{"formula": "LaNiC2", "sg": "Amm2", "xc": "DFT-r2SCAN", "volume of the conventional unit cell (8 atoms) [Å³]": 111.3, "volume per atom [Å³]": 13.91}
{"formula": "rhombohedral GeSb2Se2Te2", "sg": "R3m", "xc": "rev-vdW-DF2", "unit-cell volume (hexagonal axes, 21 atoms) [Å³]": 581.0}
{"formula": "cubic NbMnRuIr", "sg": "F-43m", "xc": "DFT-PBEsol", "unit-cell volume [Å³]": 234.1, "number of formula units Z": 4}
{"formula": "CsCl-type TiZn", "xc": "CHGNet 0.3.0 (machine-learned potential)", "unit cell volume [Å³]": 31.23, "number of atoms in the cell": 2, "volume per atom [Å³]": 15.62}
{"formula": "hexagonal Ba3ReN3", "sg": "P63/m", "xc": "r2SCAN+rVV10", "unit cell volume (14 atoms) [Å³]": 327.5, "volume per atom [Å³]": 23.39}
{"formula": "Sr18NiTi6Ge2O36", "sg": "Fmmm", "xc": "DFT-r2SCAN", "cell volume V [Å³]": 3349, "number of formula units Z": 4, "volume per atom [Å³]": 13.29}
{"formula": "orthorhombic ZrCo2Ge", "sg": "Immm", "xc": "HISS", "unit cell volume [Å³]": 111.5, "number of atoms in the cell": 8, "volume per atom [Å³]": 13.94}
{"formula": "Sc3SnTe2", "sg": "Immm", "xc": "DFT-HSE06", "unit cell volume [Å³]": 303.9, "number of atoms in the cell": 12}
{"formula": "rhombohedral ordered Ga0.75Al0.25N", "sg": "R3m", "xc": "DFT-PBEsol", "unit cell volume (hexagonal axes) [Å³]": 267.6, "number of atoms in the cell": 24}
{"formula": "monoclinic Be2NiZnAl2", "sg": "Pm", "xc": "MACE-MPA-0 (machine-learned potential)", "unit cell volume [Å³]": 157.9, "number of atoms in the cell": 12}
{"formula": "orthorhombic YIrGe2", "sg": "Cmcm", "xc": "DFT-HSE06", "cell volume V [Å³]": 309.4, "number of formula units Z": 4}
{"formula": "Ba3Pt7Sn2", "sg": "R-3m", "xc": "DFT-r2SCAN", "unit cell volume (hexagonal axes) [Å³]": 786.6, "number of atoms in the cell": 36, "volume per atom [Å³]": 21.85}
{"formula": "rock-salt ScP", "sg": "Fm-3m", "xc": "DFT-r2SCAN", "cell volume V (8 atoms) [Å³]": 150.5}
{"formula": "rhombohedral InAu2Sb", "sg": "R-3m", "xc": "PET-OMat-S (machine-learned potential)", "remark": "doubtful: it relaxed to a cell whose proportions differ from the given one's by over 8%", "unit cell volume (hexagonal axes) [Å³]": 285.7, "number of atoms in the cell": 12}
{"formula": "CaPtN", "sg": "P42/mmc", "xc": "r2SCAN+SOC", "unit cell volume (6 atoms) [Å³]": 100.6, "volume per atom [Å³]": 16.77}
{"formula": "hexagonal CsY2TlSe4", "sg": "P-6m2", "xc": "optB88-vdW", "conventional cell volume [Å³]": 245.0, "number of formula units Z": 1, "volume per atom [Å³]": 30.63}